When trigonal Ba9In3N2 (space group #164) is calculated with r2SCAN, the net moment is 0.18 μB/atom. When cubic LaPtSb (space group #216) is calculated with r2SCAN, the net moment is 0.00 μB/atom.